[PW91] fluorite-type CoSi2 in Fm-3m: cell volume V = 154.3 Å³, number of formula units Z = 4, volume per atom = 12.86 Å³
[r²SCAN] orthorhombic perovskite SrNbO3: cell volume V (Z = 4) = 261.6 Å³
[r²SCAN] LiScNbCoCu2Al3 in Pm: cell volume V (Z = 1) = 135.8 Å³
[PBEsol] Cs2CaH2F2 in I4/mmm: cell volume V = 307.1 Å³, number of formula units Z = 2
[HSE06] Mn2Cr(BO3)3 in C2/c: cell volume V (60 atoms) = 533.4 Å³
[r²SCAN] ordered Hf0.5Zr0.5Si in P2_1/m: cell volume V = 138.3 Å³, number of atoms in the cell = 8
[PBEsol] layered perovskite Sr2Nb2O7 in Cmc2_1: cell volume V = 604.2 Å³, number of formula units Z = 4, volume per atom = 13.73 Å³
[r²SCAN] lead zinc beryllium telluride (PbZn8Be23Te32) in P-42m: cell volume V (Z = 1) = 1581 Å³, volume per atom = 24.70 Å³
[r2SCANh] lead oxide (Pb3O4) in P4_2/mbc: cell volume V = 521.1 Å³, number of formula units Z = 4, volume per atom = 18.61 Å³
[PBE+U] Sb6CrP2O16 in C2: cell volume V (Z = 2) = 708.0 Å³
[PBEsol] In3Ga3Al4P6Bi4 in Cm: cell volume V = 1040 Å³, number of formula units Z = 2
[r2SCAN+rVV10] BaSi6N8 in Imm2: cell volume V = 357.6 Å³, number of formula units Z = 2, volume per atom = 11.92 Å³
[rVV10] C7H3F2P in P2_1/m: cell volume V = 332.4 Å³, number of atoms in the cell = 26
[PBE+D3(BJ)] AlBN2 in P-6m2: cell volume V = 48.64 Å³, number of formula units Z = 1
[PBEsol] lead tin selenide (PbSn3Se8) in Cmmm: cell volume V = 676.1 Å³, number of formula units Z = 2
[r²SCAN] MnCo2Ni in Fm-3m: cell volume V (Z = 4) = 183.2 Å³, volume per atom = 11.45 Å³
[r2SCAN+D4] LuO(OH) in P-421m: cell volume V (Z = 4) = 156.6 Å³, volume per atom = 9.790 Å³
[r²SCAN] calcium iron platinum germanide (Ca2FePt3Ge4) in P-4m2: cell volume V = 184.8 Å³, number of formula units Z = 1
[PBEsol] Sr-Sc-In-Ga compound Sr4Sc4InGa3 in I4mm: cell volume V = 685.7 Å³, number of formula units Z = 2
[Stillinger-Weber (force field)] Cd4SeTe3 in Pm: cell volume V = 258.6 Å³, number of formula units Z = 1, volume per atom = 32.32 Å³
[r²SCAN] V-Ni-Ir compound VNi2Ir in P4/mmm: cell volume V = 47.76 Å³, number of formula units Z = 1, volume per atom = 11.94 Å³
[PBEsol] titanium zinc gallium germanide (Ti3ZnGa3Ge2) in P-62m: cell volume V = 137.5 Å³, number of atoms in the cell = 9
[LDA] alpha-NaFeO2-type SrHfN2 in R-3m: cell volume V (hexagonal axes, Z = 3) = 164.3 Å³
[r²SCAN] Cu-Au-Sn compound CuAuSn in I4/mmm: cell volume V = 217.1 Å³, number of atoms in the cell = 12